DFT results

TiSi4C5 (R3m), under uniaxial strain of +2% in the [1-100] direction, other dimensions fixed by r2SCAN → average nearest-neighbor distance ⟨dNN⟩ 1.906 Å, minimum first-shell coordination distance d_min of Si 1.863 Å, maximum first-shell bond length around silicon 1.935 Å
monoclinic HfO2 (P21/c), interstitial Ar by r2SCAN with HSE06 band edges → zero-phonon energy for electron capture at a centre of charge +2 3.98 eV, Franck–Condon relaxation energy on electron trapping by the +2 charge state 3.38 eV
BaGeAs2 (I-42d) by r2SCAN+rVV10 → Ba-projected ⟨ωph⟩ 76 cm⁻¹, Ge-projected ⟨ωph⟩ 179 cm⁻¹, As-projected ⟨ωph⟩ 144 cm⁻¹
Zr3Mg (Pmmm), in the Zr3Zn lattice by PET-OMat-S (machine-learned potential) → minimum optical phonon frequency ω_min at the Γ point (imaginary modes negative) 113.1 cm⁻¹
gallium(II) sulfide (GaS) (R3m) by r2SCAN+rVV10 → percentage lattice strain Δa/a at 1% volume dilatation 0.13, percentage change in lattice constant c for a volume change of 1% 0.74
KNaSmTaO5 (P4/nmm), potassium vacancy defect, Δμ at the growth limit of lowest defect ΔHf by r2SCAN with HSE06 band edges (remark: further charges may be stable) → defect formation energy E^f for a mid-gap Fermi level 0.05 eV
kesterite copper zinc tin sulfide, neutral zinc vacancy defect, Zn-rich by r2SCAN → defect formation energy (no ionic relaxation) 2.60 eV, net moment change 0.0 μB
C16H22F4I2N2 (P-1) by r2SCAN+rVV10 shifted to the HSE06 gap → refractive index n at 45° from [100] (λ = 589 nm) 1.62, refractive index for 589 nm light polarised at an angle of 47° to the b-axis 1.74, refractive index n at 49° from [100] (λ = 589 nm) 2.02
C14H14Mn2N2O16P2 (P-1) by HSE06 → theoretical smallest valence-to-conduction band separation at the same k-point 2.01 eV
MgZnSi2As4 (I-4), Fe on Si's site by the study of a defect (r2SCAN, against HSE06's band edges) → E_form (mid-gap Fermi level, growth conditions favoring the defect) 1.09 eV, formation energy of the defect on its preferred site (Fermi level at midgap, most favourable chemical potentials) 1.09 eV
C7H5N4Tl (C2/c) by r2SCAN+rVV10 → in-plane conduction-band effective mass 3.0 m_0, electron DOS effective mass 4.2 m_0, effective density of states at the conduction band edge at 300 K 2.1e+20 cm⁻³, ΔE to next CB 0.00 eV, effective mass (holes) 2.2 m_0, in-plane hole effective mass 1.5 m_0
KCuF6 (R-3m) by r2SCAN → effective mass of holes in the a–b plane 6.6 m_0, hole effective mass along c 3.9 m_0
strontium magnesium fluoride (SrMgF4) (Cmc21), (100) slab, SrMgF4 termination above SrMgF4, from the bulk band edges by HSE06 → valence band maximum below the vacuum level 8.96 eV
Rb3SrCr2Cl9 (P-3m1) by r2SCAN+U+rVV10 → closest Cr–Cl contact distance 2.47 Å, closest Sr–Cl contact distance 2.78 Å, closest Rb–Cl contact distance 3.53 Å
Pd5AuAl (P4/mmm) by r2SCAN → plasma frequency ωp 5.47 eV, r.m.s. Fermi speed 6.44 ×10⁵ m/s, figure of merit ρ0λ 12.1 ×10⁻¹⁶ Ω m², ωp,min 4.80 eV, maximum plasma frequency 5.77 eV, ρ0λ along the best axis 11.0 ×10⁻¹⁶ Ω m²
La2SnTe (C2/c) by r2SCAN+rVV10 → mass per unit volume 6.24 g/cc, energy relative to the most stable decomposition products 11 meV/atom, E_coh per atom 5.04 eV per atom, DOS at the Fermi level 0.17 per eV per atom